First-principles data

Within PET-OMAD-S (machine-learned potential), WNb2SnS8 in C2/m is found to have a cell volume V (24 atoms) of 487.2 Å³.
Ca2NiI in P21/m was studied in DFT (PBEsol), where its unit cell volume equals 215.7 Å³, its number of atoms in the cell equals 8 and its volume per atom equals 26.96 Å³.
Mg3ZnO4 in R-3m was studied in PET-OMat-S (machine-learned potential), where its conventional cell volume (hexagonal axes) equals 234.8 Å³, its number of formula units Z equals 3 and its volume per atom equals 9.783 Å³.
Within DFT (PBEsol), RuNi in R-3m is found to have a volume of the conventional unit cell (hexagonal axes) of 72.15 Å³ and a number of formula units Z of 3.
LiBiSb2 in P-3m1 was studied in DFT (r2SCAN), where its conventional cell volume (4 atoms) equals 107.3 Å³.
A15 V3Ir in Pm-3n was studied in DFT (PBEsol), where its unit cell volume (Z = 2) equals 105.8 Å³.
Within PET-MAD-S 1.6 (machine-learned potential), Cs2ClBr in P4mm is found to have a cell volume V of 453.1 Å³ and a number of formula units Z of 3.
Within PET-OMat-S (machine-learned potential), BAlN2 in P3m1 is found to have a unit-cell volume (Z = 4) of 133.4 Å³.
Ag7AsS6 in P213 was studied in DFT (PBE), where its volume of the unit cell (56 atoms) equals 1200 Å³.
FeGaO3 in R-3 was studied in hybrid DFT (HSE06), where its cell volume (hexagonal axes) equals 297.0 Å³ and its number of formula units Z equals 6.
Within DFT (r2SCAN), Zr5Ge4 in P63/mcm is found to have a unit cell volume of 343.4 Å³, a number of atoms in the cell of 18 and a volume per atom of 19.08 Å³.
Within r2SCAN+rVV10, KCu3Te3 in Pm-3n is found to have a unit cell volume (Z = 2) of 374.2 Å³.
VNi2Si2 in I4/mmm was studied in DFT (r2SCAN), where its unit cell volume equals 122.5 Å³, its number of formula units Z equals 2 and its volume per atom equals 12.25 Å³.
Within optPBE-vdW, Pt2TiTeSe5 in Cm (remark: doubtful: it relaxed to a cell whose proportions differ from the given one's by over 8%) is found to have a cell volume of 438.5 Å³, a number of formula units Z of 2 and a volume per atom of 24.36 Å³.
Within DFT (PBEsol), Ti2TaW5 in C2/m is found to have a conventional cell volume (16 atoms) of 252.8 Å³ and a volume per atom of 15.80 Å³.
Within DFT (r2SCAN), Ca13Mg8Te7O42 in Cm is found to have a cell volume V (140 atoms) of 1630 Å³.
La4AgC in C2/c was studied in DFT (r2SCAN), where its volume of the conventional unit cell (24 atoms) equals 720.2 Å³.
BiSb3Se6 in Pm was studied in PET-OMAD-S+D3(BJ) (machine-learned potential), where its unit-cell volume (Z = 1) equals 252.7 Å³.
Within DFT (PBE), wurtzite ZnS in P63mc is found to have a unit cell volume (Z = 2) of 80.52 Å³.
RbLaO2 in R-3m was studied in DFT (r2SCAN), where its unit cell volume (hexagonal axes, 12 atoms) equals 237.2 Å³.
Within DFT (r2SCAN), MgScRh in P-62m is found to have a conventional cell volume (Z = 3) of 164.3 Å³.
Within DFT (PBEsol), Mg2LaYSc2Pt4 in C222 is found to have a volume of the conventional unit cell of 416.3 Å³ and a number of formula units Z of 2.
Within DFT (r2SCAN), Y3PdSn3 in C2/m is found to have a unit-cell volume (28 atoms) of 708.4 Å³ and a volume per atom of 25.30 Å³.
V2O5 in Pmm2 was studied in PET-OMat-S (machine-learned potential), where its cell volume V equals 154.6 Å³ and its number of atoms in the cell equals 14.
Within DFT (PBEsol), cubic CsPbF3 in Pm-3m is found to have a unit cell volume of 111.6 Å³ and a number of formula units Z of 1.
VOCl3 in Pnma was studied in r2SCAN+rVV10, where its conventional cell volume (Z = 4) equals 494.4 Å³ and its volume per atom equals 24.72 Å³.
Within rev-vdW-DF2, SnP2S6 in R3 is found to have a volume of the unit cell (hexagonal axes, 27 atoms) of 609.9 Å³.
Within hybrid DFT (HSE06), Ca24Ru5VO36 in P-3 is found to have a cell volume V of 836.2 Å³ and a number of atoms in the cell of 66.
Zr2CoPtCu2Al2 in P-4m2 was studied in DFT (r2SCAN), where its unit cell volume equals 120.8 Å³ and its number of atoms in the cell equals 8.
Within DFT (PBE), hcp Zn is found to have a unit cell volume (2 atoms) of 30.65 Å³ and a volume per atom of 15.33 Å³.
Within DFT (r2SCAN), MoCrCo2 in P4/mmm is found to have a conventional cell volume of 49.04 Å³ and a number of formula units Z of 1.
HfV in Pm-3m was studied in DFT (PBEsol) (remark: not the ground state; doubtful), where its unit-cell volume equals 34.68 Å³ and its number of atoms in the cell equals 2.